Computed values

[HSE06 + SOC] Ag2 Be1 Ge1 S4 in #82, valence-band holes: peak thermoelectric power factor per relaxation time at 300 K = 39 ×10¹⁰ W/(m K² s), peak thermoelectric power factor per relaxation time at 600 K = 58 ×10¹⁰ W/(m K² s), peak thermoelectric power factor per relaxation time at 900 K = 63 ×10¹⁰ W/(m K² s)
[HSE06 + SOC] As3 Ga4 Sb1 in #215, valence-band holes: (PF/τ)_max (300 K, abs(S) ≥ 100 μV/K) = 4.8 ×10¹⁰ W/(m K² s), (PF/τ)_max (600 K, abs(S) ≥ 100 μV/K) = 18 ×10¹⁰ W/(m K² s), (PF/τ)_max (900 K, abs(S) ≥ 100 μV/K) = 42 ×10¹⁰ W/(m K² s)